- LiPO₃ (lithium metaphosphate) (R3m): SevenNet-l3i5+D3(BJ) (machine-learned potential) unit-cell volume (hexagonal axes) 212.4 Å³, number of atoms in the cell 15, volume per atom 14.16 Å³
- Ti₂Ru₄NiAl₃ (P4mm): PBEsol unit-cell volume 133.7 Å³, number of atoms in the cell 10
- Pb3SeOI2 (Cm): PBEsol unit-cell volume (14 atoms) 441.7 Å³, volume per atom 31.55 Å³
- Th₂PtSi₃ (C222₁): r2SCAN unit-cell volume (Z = 4) 500.6 Å³
- Mn₃SnBi (Pnma): r²SCAN+rVV10 unit-cell volume (Z = 4) 392.6 Å³, volume per atom 19.63 Å³
- Ca4Cu3Zn2P5 (P63/mmc): r2SCAN unit-cell volume (28 atoms) 519.4 Å³
- Cs₂Cu₂SSe (Amm2): PBEsol unit-cell volume 407.2 Å³, number of formula units Z 2
- C2GeSi5 (Pmm2): r2SCAN unit-cell volume 121.6 Å³, number of formula units Z 1
- ordered WS₀.₂₅Se₁.₇₅ (Pm): GFN1-xTB (tight binding) unit-cell volume (12 atoms) 223.1 Å³
- HgInBiSe (R3m): PBEsol unit-cell volume (hexagonal axes) 403.2 Å³, number of atoms in the cell 12, volume per atom 33.60 Å³
- AgAuCuSbS4 (P222): r2SCAN unit-cell volume (Z = 1) 226.9 Å³
- Cs(H3PO4)(H2PO4) (P21/c): r2SCAN unit-cell volume (64 atoms) 801.3 Å³, volume per atom 12.52 Å³
- Al₂BiSbO₈ (Immm): PBEsol unit-cell volume 257.9 Å³, number of formula units Z 2
- TbRe4Ge2 (Cmmm): r2SCAN unit-cell volume 242.2 Å³, number of atoms in the cell 14, volume per atom 17.30 Å³
- Nb₄Al₂CN (P3̄1m): PBEsol unit-cell volume (Z = 3) 338.2 Å³
- ZrAu3 (Pmmn): r2SCAN unit-cell volume 146.1 Å³, number of atoms in the cell 8